rVV10 gives HfV3S3Se5 (P3m1) a volume of the conventional unit cell of 253.3 Å³ and a number of formula units Z of 1. DFT (LDA) gives Ag1 Bi1 O2 (P2_1/m) a volume of the conventional unit cell (8 atoms) of 133.8 Å³. DFT-r2SCAN predicts that Be1 Hg3 S4 (P-43m) has a volume of the conventional unit cell of 180.8 Å³, a number of formula units Z of 1 and a volume per atom of 22.60 Å³. DFT-PBEsol predicts that CSi9 (R3m) has a volume of the conventional unit cell (hexagonal axes) of 542.0 Å³, a number of formula units Z of 3 and a volume per atom of 18.07 Å³. PET-MAD (a learned potential that was trained on r²SCAN), at its own relaxed structure and not DFT's gives Cu2 La1 (P6/mmm) a volume of the conventional unit cell of 61.17 Å³ and a number of atoms in the cell of 3. DFT-r2SCAN gives As2 Mn1 O2 Sr2 Zn2 (I4/mmm) a volume of the conventional unit cell of 318.2 Å³ and a number of formula units Z of 2. HSE06+D3 predicts that Ca2 Cl2 O1 S1 (C2) has a volume of the conventional unit cell of 276.8 Å³ and a number of atoms in the cell of 12. DFT-r2SCAN predicts that Cu3Ge (Pm-3m) has a volume of the conventional unit cell of 49.53 Å³ and a number of atoms in the cell of 4. DFT-PBEsol predicts that Br1 Ca4 Cl1 H6 (C2/m) has a volume of the conventional unit cell of 335.9 Å³ and a number of formula units Z of 2. DFT-PBEsol predicts that Mg3CdHg4O8 (Pm) has a volume of the conventional unit cell of 237.5 Å³, a number of formula units Z of 1 and a volume per atom of 14.85 Å³. DFT-PBEsol predicts that Ge5 Si4 Sn1 (Imm2) has a volume of the conventional unit cell of 449.7 Å³, a number of formula units Z of 2 and a volume per atom of 22.49 Å³. DFT-PBE predicts that Hg3 Mg5 (P6_3/mcm) has a volume of the conventional unit cell of 357.0 Å³, a number of formula units Z of 2 and a volume per atom of 22.31 Å³. PET-OMat-S (machine-learned potential) predicts that Al1 Ga1 N2 (Pmn2_1) has a volume of the conventional unit cell of 89.44 Å³ and a number of atoms in the cell of 8. HISS predicts that B1 Cu3 Mg1 (Amm2) has a volume of the conventional unit cell (Z = 2) of 126.7 Å³ and a volume per atom of 12.67 Å³. DFT-r2SCAN gives Fe6 La12 Sb1 (Im-3) a volume of the conventional unit cell of 1100 Å³ and a number of atoms in the cell of 38. DFT-r2SCAN predicts that Ir2 S3 Si3 (R-3) has a volume of the conventional unit cell (hexagonal axes) of 1636 Å³ and a number of formula units Z of 12.